Q: What does r2SCAN+rVV10 with HSE06 band edges give for the As$_2$Se$_3$(010)/WSe$_2$(0001) heterointerface?
A: The valence band offset ΔE$_v$ (positive if lower in WSe$_2$) is -0.483 eV and the conduction band offset ΔE$_c$ (positive if lower in WSe$_2$) is 0.0660 eV.

Task: estimate the r2SCAN+rVV10 with HSE06 band edges result for the ZnSe(111)A/Bi$_2$Se$_3$(0001) heterointerface.
Answer: valence band offset ΔE$_v$ (positive if lower in Bi$_2$Se$_3$) 0.67 eV

Q: What does r2SCAN+rVV10 with HSE06 band edges give for the SnF$_4$(001)/AgInTe$_2$(001) heterointerface?
A: The valence band offset ΔE$_v$ (positive if lower in AgInTe$_2$) is -5.47 eV and the conduction band offset ΔE$_c$ (positive if lower in AgInTe$_2$) is -0.720 eV.

Task: estimate the r2SCAN+rVV10 with HSE06 band edges result for P-421m BaTe3(100) on Fd-3m Si(111).
Answer: valence band offset ΔE$_v$ (positive if lower in Si) -0.490 eV and conduction band offset ΔE$_c$ (positive if lower in Si) -0.223 eV

Q: What does r2SCAN+rVV10 with HSE06 band edges give for the RuGa$_2$(010)/Ge$_2$Sb$_2$Te$_5$(0001) heterointerface?
A: The valence band offset ΔE$_v$ (positive if lower in Ge$_2$Sb$_2$Te$_5$) is 0.608 eV and the conduction band offset ΔE$_c$ (positive if lower in Ge$_2$Sb$_2$Te$_5$) is 0.865 eV.

Task: estimate the r2SCAN+rVV10 with HSE06 band edges result for R-3 BaSnF6(10-10) with a P4/nmm BiOF(001) overlayer.
Answer: valence band offset ΔE$_v$ (positive if lower in BaSnF$_6$) 3.37 eV

Task: estimate the HSE06 result for F-43m ZnSe(100) on I-42d ZnSiAs2(100), fit 3 (remark: not checked against measurements).
Answer: valence band offset ΔE$_v$ (positive if lower in ZnSiAs$_2$) -0.52 eV and conduction band offset ΔE$_c$ (positive if lower in ZnSiAs$_2$) 0.13 eV

Q: What does r2SCAN+rVV10 with HSE06 band edges give for the Rb$_2$S(110)/Si(110) heterointerface?
A: The valence band offset ΔE$_v$ (positive if lower in Si) is -1.85 eV and the conduction band offset ΔE$_c$ (positive if lower in Si) is -0.00615 eV.

Q: What does r2SCAN+rVV10 with HSE06 band edges give for the Pb$_2$ZrTiO$_6$(100) [perovskite (110)]/CuInSe$_2$(110) heterointerface?
A: The valence band offset ΔE$_v$ (positive if lower in CuInSe$_2$) is -2.01 eV.

Q: What does r2SCAN+rVV10 with HSE06 band edges give for the TmOI(001)/Sr$_3$V$_2$O$_8$(01$\bar{1}$2) heterointerface (remark: 4f levels left out)?
A: The valence band offset ΔE$_v$ (positive if lower in Sr$_3$V$_2$O$_8$) is 0.885 eV and the conduction band offset ΔE$_c$ (positive if lower in Sr$_3$V$_2$O$_8$) is -0.335 eV.

Task: estimate the r2SCAN+rVV10 with HSE06 band edges result for the IrF$_3$(10$\bar{1}$4)/tetragonal BaTiO$_3$(110) heterointerface.
Answer: valence band offset ΔE$_v$ (positive if lower in BaTiO$_3$) 1.36 eV and conduction band offset ΔE$_c$ (positive if lower in BaTiO$_3$) 1.31 eV

Q: What does r2SCAN+rVV10 with HSE06 band edges give for F-43m AlAs(110) on I4mm BaSrTi2O6(100) [perovskite (110)]?
A: The valence band offset ΔE$_v$ (positive if lower in BaSrTi$_2$O$_6$) is 3.19 eV and the conduction band offset ΔE$_c$ (positive if lower in BaSrTi$_2$O$_6$) is 1.87 eV.

Task: estimate the r2SCAN+rVV10 with HSE06 band edges result for Pm-3m PbTiO3(100) on P4mm BaTiO3(100).
Answer: valence band offset ΔE$_v$ (positive if lower in BaTiO$_3$) 0.67 eV and conduction band offset ΔE$_c$ (positive if lower in BaTiO$_3$) 0.09 eV

Task: estimate the r2SCAN+rVV10 with HSE06 band edges result for the MgV$_2$O$_6$(001)/rhombohedral GeTe(11$\bar{2}$0) heterointerface.
Answer: valence band offset ΔE$_v$ (positive if lower in GeTe) -3.52 eV and conduction band offset ΔE$_c$ (positive if lower in GeTe) -0.24 eV

Task: estimate the r2SCAN+rVV10 with dielectric-dependent hybrid r2SCAN band edges result for the cubic CdSe(110)/GaSb(110) heterointerface.
Answer: valence band offset ΔE$_v$ (positive if lower in GaSb) -1.63 eV

Task: estimate the r2SCAN+rVV10 with HSE06 band edges result for the tetragonal ZrO$_2$(101)/GaSe(0001) [P6$_3$/mmc] heterointerface.
Answer: valence band offset ΔE$_v$ (positive if lower in GaSe) -1.91 eV and conduction band offset ΔE$_c$ (positive if lower in GaSe) 1.99 eV

Task: estimate the r2SCAN+rVV10 with HSE06 band edges result for Fm-3m AgBr(111) on F-43m InP(111)B, fit 3.
Answer: valence band offset ΔE$_v$ (positive if lower in InP) -0.868 eV and conduction band offset ΔE$_c$ (positive if lower in InP) -0.305 eV

Task: estimate the r2SCAN+rVV10 with HSE06 band edges result for the Bi$_2$Se$_3$(0001)/SiC(110) [F$\bar{4}$3m] heterointerface.
Answer: valence band offset ΔE$_v$ (positive if lower in SiC) 0.50 eV

Task: estimate the r2SCAN+rVV10 with HSE06 band edges result for P212121 As2O5(100) on Fm-3m PbS(100).
Answer: valence band offset ΔE$_v$ (positive if lower in PbS) -3.34 eV

Task: estimate the r2SCAN+rVV10 with HSE06 band edges result for the MoO$_3$(100)/SrF$_2$(111) heterointerface.
Answer: valence band offset ΔE$_v$ (positive if lower in SrF$_2$) -0.09 eV and conduction band offset ΔE$_c$ (positive if lower in SrF$_2$) -5.96 eV

Q: What does r2SCAN+rVV10 with HSE06 band edges give for the WS$_2$(0001)/InSb(111)A heterointerface?
A: The valence band offset ΔE$_v$ (positive if lower in InSb) is -0.963 eV and the conduction band offset ΔE$_c$ (positive if lower in InSb) is 0.452 eV.

Q: What does r2SCAN+rVV10 with HSE06 band edges give for the DyCl$_3$(021)/WSe$_2$(0001) heterointerface (remark: 4f levels left out)?
A: The valence band offset ΔE$_v$ (positive if lower in WSe$_2$) is -3.41 eV and the conduction band offset ΔE$_c$ (positive if lower in WSe$_2$) is -0.0416 eV.

Q: What does r2SCAN+rVV10 with HSE06 band edges give for P-4m2 AlGaAs2(100) [zincblende (110)] on P21/m Bi2In4S9(001)?
A: The valence band offset ΔE$_v$ (positive if lower in Bi$_2$In$_4$S$_9$) is 1.12 eV.

Task: estimate the r2SCAN+rVV10 with HSE06 band edges result for the Ca$_3$SiO(100)/GaP(110) heterointerface.
Answer: valence band offset ΔE$_v$ (positive if lower in GaP) 0.91 eV and conduction band offset ΔE$_c$ (positive if lower in GaP) -0.75 eV